When Cr2MnGeN (I4/mcm) is calculated with DFT (r2SCAN), the absorption cross section per unit volume of a small sphere in water from 400 to 700 nm is 14 μm²/μm³ and the absorption cross section per unit volume of a small sphere in water from 700 to 1350 nm is 5.3 μm²/μm³.
We ran DFT (r2SCAN) on In₂PdSnSr (I4mm, tetragonal) and found that its shortest Pd–Sn bond length is 2.65 angstrom, its shortest Pd–In bond length is 2.71 angstrom and its shortest Sr–Sn bond length is 3.46 angstrom.
When the (041) surface of ZnInF3 (Cmcm) (ending in F over In, Zn, F and F, from the bulk band edges) is calculated with r2SCAN+rVV10, the surface ionization energy is 5.16 eV.
We ran DFT (r2SCAN) on PdPtSb₂ (P3̄m1, trigonal) and found that its Pd 4d PDOS per atom integrated over occupied states is 9.3, its mean energy of the filled palladium 4d states measured from the Fermi level is -3.48 eV, its Pt 5d PDOS per atom integrated over occupied states is 9.0, its mean energy of the filled platinum 5d states measured from the Fermi level is -3.97 eV, its Sb 5s PDOS per atom integrated over occupied states is 1.7 and its mean energy of the filled antimony 5s states measured from the Fermi level is -9.77 eV.